Computed values

cubic CoMn7 [Im-3m] by r²SCAN -> PDOS(EF) of manganese 3d orbitals per eV per atom of Mn 0.70, PDOS(EF) of cobalt 3d orbitals per eV per atom of Co 0.39
orthorhombic AlCu5Y12 [Immm] by r²SCAN -> PDOS(EF) of yttrium 4d orbitals per eV per atom of Y 0.86, PDOS(EF) of copper 3d orbitals per eV per atom of Cu 0.090, PDOS(EF) of aluminum 3p orbitals per eV per atom of Al 0.41
cubic NRhV3 [Pm-3m] by r²SCAN -> PDOS(EF) of vanadium 3d orbitals per eV per atom of V 0.84, PDOS(EF) of rhodium 4d orbitals per eV per atom of Rh 0.50, PDOS(EF) of nitrogen 2p orbitals per eV per atom of N 0.031
orthorhombic AlGaHf [Cmmm] by r²SCAN -> PDOS(EF) of hafnium 5d orbitals per eV per atom of Hf 0.49, PDOS(EF) of gallium 4s orbitals per eV per atom of Ga 0.037, PDOS(EF) of gallium 4p orbitals per eV per atom of Ga 0.10, PDOS(EF) of aluminum 3p orbitals per eV per atom of Al 0.12
triclinic Mn3S4 [P-1] by r²SCAN -> PDOS(EF) of manganese 3d orbitals per eV per atom of Mn 0.10, PDOS(EF) of sulfur 3p orbitals per eV per atom of S 0.093
orthorhombic Pd8Sc2Si [Immm] by r²SCAN -> PDOS(EF) of scandium 3d orbitals per eV per atom of Sc 0.36, PDOS(EF) of palladium 4d orbitals per eV per atom of Pd 0.11, PDOS(EF) of silicon 3p orbitals per eV per atom of Si 0.39
orthorhombic Mg6Ni2Sn [Immm] by r²SCAN -> PDOS(EF) of nickel 3d orbitals per eV per atom of Ni 0.53, PDOS(EF) of tin 5s orbitals per eV per atom of Sn 0.058, PDOS(EF) of tin 5p orbitals per eV per atom of Sn 0.44
Y2Pt4Al3Si [P-4m2] by r²SCAN -> PDOS(EF) of yttrium 4d orbitals per eV per atom of Y 0.57, PDOS(EF) of platinum 5d orbitals per eV per atom of Pt 0.16, PDOS(EF) of aluminum 3p orbitals per eV per atom of Al 0.31, PDOS(EF) of silicon 3p orbitals per eV per atom of Si 0.16
tetragonal Re4Si2Sm [P4_2/mnm] by r²SCAN -> PDOS(EF) of samarium 5d orbitals per eV per atom of Sm 0.45, PDOS(EF) of rhenium 5d orbitals per eV per atom of Re 0.60, PDOS(EF) of silicon 3p orbitals per eV per atom of Si 0.15
Co4As3S5 [R3] by r²SCAN -> PDOS(EF) of cobalt 3d orbitals per eV per atom of Co 0.50, PDOS(EF) of arsenic 4s orbitals per eV per atom of As 0.044, PDOS(EF) of arsenic 4p orbitals per eV per atom of As 0.080, PDOS(EF) of sulfur 3p orbitals per eV per atom of S 0.15
tetragonal CoLaN [P4_2/mmc] by r²SCAN -> PDOS(EF) of lanthanum 5d orbitals per eV per atom of La 0.12, PDOS(EF) of lanthanum 4f orbitals per eV per atom of La 0.036, PDOS(EF) of cobalt 3d orbitals per eV per atom of Co 0.51, PDOS(EF) of nitrogen 2p orbitals per eV per atom of N 0.054
LaNiSb2 [P4/nmm] by r²SCAN -> PDOS(EF) of lanthanum 5d orbitals per eV per atom of La 0.58, PDOS(EF) of lanthanum 4f orbitals per eV per atom of La 0.12, PDOS(EF) of nickel 3d orbitals per eV per atom of Ni 0.98, PDOS(EF) of antimony 5s orbitals per eV per atom of Sb 0.027, PDOS(EF) of antimony 5p orbitals per eV per atom of Sb 0.42